DFT results

compound & symmetry & method & result \\
\hline
LiClO4 & Pnma & DFT-r2SCAN & unit cell volume 283.0 Å³; number of atoms in the cell 24 \\
Pb$_{3}$As$_{4}$ (lead arsenide) & P-43m & mBEEF & unit cell volume 214.8 Å³; number of formula units Z 1; volume per atom 30.68 Å³ \\
InGaTeS$_{2}$ & Cmc2$_{1}$ & DFT (LDA) & unit-cell volume 487.6 Å³; number of atoms in the cell 20 \\
intermetallic MnFe$_{2}$Ni$_{3}$ & C2/m & DFT-r2SCAN & unit-cell volume (12 atoms) 139.8 Å³; volume per atom 11.65 Å³ \\
SnSiS$_{4}$ & P2/m & PET-OMAD-S+D3(BJ) (machine-learned potential) & unit-cell volume 113.9 Å³; number of formula units Z 1; volume per atom 18.98 Å³ \\
Pt4Rh6LiAu & I4/mmm & MACE-MPA-0 (machine-learned potential) & unit cell volume 357.6 Å³; number of formula units Z 2; volume per atom 14.90 Å³ \\
L10 NiFe & P4/mmm & MS1 & conventional cell volume 21.94 Å³; number of atoms in the cell 2 \\
ZnSc2S4 & Fd-3m & DFT-r2SCAN & unit cell volume (Z = 8) 1157 Å³ \\
Ba$_{3}$ThB$_{24}$ (barium thorium boride) & Im-3m & DFT-r2SCAN & cell volume (Z = 2) 599.2 Å³ \\
intermetallic Zr$_{4}$NiZn & I422 & DFT-r2SCAN & unit cell volume (12 atoms) 229.4 Å³ \\
FeCoB$_{2}$ (iron cobalt boride) & Amm2 & PET-OMat-S (machine-learned potential) & volume of the conventional unit cell (8 atoms) 62.84 Å³ \\
InSb3Se3Te3 & Pm & BEEF-vdW & volume of the unit cell 320.5 Å³; number of formula units Z 1 \\
intermetallic Tm$_{5}$Ir$_{2}$ & C2/c & DFT-r2SCAN & cell volume V (28 atoms) 690.2 Å³; volume per atom 24.65 Å³ \\
MgZnSe$_{2}$ (magnesium zinc selenide) & Pm & DFT-PBEsol & volume of the conventional unit cell 388.2 Å³; number of atoms in the cell 16 \\
CdAlAsS & Pmn2$_{1}$ & DFT-r2SCAN & unit-cell volume 190.7 Å³; number of formula units Z 2 \\
Ca$_{2}$Ac$_{3}$Ni$_{2}$N$_{3}$ (calcium actinium nickel nitride) & Cmmm & DFT-r2SCAN & volume of the unit cell (20 atoms) 420.2 Å³ \\
Pb$_{4}$CaTe$_{5}$ (lead calcium telluride) & I4/mmm & r²SCAN+SOC & unit cell volume 688.1 Å³; number of formula units Z 2; volume per atom 34.41 Å³ \\
Ca$_{2}$YP (calcium yttrium phosphide) & P4mm & DFT-r2SCAN & unit-cell volume 533.0 Å³; number of atoms in the cell 16 \\
intermetallic Ba$_{3}$Y & Fm-3m & rMS-RPBEl & volume of the unit cell 867.9 Å³; number of formula units Z 4 \\
SrRhTeO$_{6}$ & P312 & DFT-r2SCAN & unit-cell volume (Z = 1) 126.9 Å³ \\
In$_{2}$Al$_{3}$N$_{2}$Sb$_{3}$ & R3m & DFT-PBEsol & cell volume V (hexagonal axes, 30 atoms) 679.9 Å³; volume per atom 22.66 Å³ \\
Cd$_{5}$Se$_{3}$Te$_{2}$ & Imm2 & DFT-r2SCAN & cell volume 625.4 Å³; number of atoms in the cell 20; volume per atom 31.27 Å³ \\
RbPbBr$_{3}$ (rubidium lead bromide) & Pna2$_{1}$ & r²SCAN+rVV10 & volume of the conventional unit cell (20 atoms) 731.2 Å³ \\
ZrVB4 & Cmmm & DFT-r2SCAN & unit-cell volume (Z = 4) 222.0 Å³ \\
Sn$_{4}$SeTe$_{3}$ & P4/mmm & rSCAN & conventional cell volume (8 atoms) 249.2 Å³ \\
Rb$_{2}$Zn$_{3}$SiP$_{4}$ & Ibam & r²SCAN+rVV10 & conventional cell volume 883.2 Å³; number of formula units Z 4; volume per atom 22.08 Å³ \\
Nb$_{2}$S$_{2}$SeTe & Pm & rVV10 & cell volume V 137.6 Å³; number of formula units Z 1; volume per atom 22.94 Å³ \\
intermetallic PtNi$_{5}$ & Cmmm & MEAM (force field) & unit cell volume (Z = 2) 139.4 Å³; volume per atom 11.62 Å³ \\
Si4GeC3 & P-43m & DFT-PBEsol & cell volume V 100.8 Å³; number of formula units Z 1 \\
In$_{4}$PAsSb$_{2}$ & Pmm2 & PET-OMat-S (machine-learned potential) & cell volume 256.9 Å³; number of formula units Z 1; volume per atom 32.12 Å³ \\
Rb4H4TeSSe2 & Cm, #8 & optB88-vdW & conventional cell volume 703.4 Å³; number of atoms in the cell 24; volume per atom 29.31 Å³ \\
Lu$_{4}$CO$_{3}$ & Pm-3m & DFT-r2SCAN & unit cell volume 105.6 Å³; number of atoms in the cell 8 \\